First-principles data

With r²SCAN+rVV10, we obtain for C4H6CdO2S4 (C2/c) a vibrational entropy (50 K) of 39 J/(mol K), a vibrational entropy (100 K) of 104 J/(mol K), a vibrational entropy (200 K) of 209 J/(mol K), a vibrational entropy (298 K) of 291 J/(mol K), a vibrational entropy (600 K) of 471 J/(mol K) and a vibrational entropy (1000 K) of 638 J/(mol K).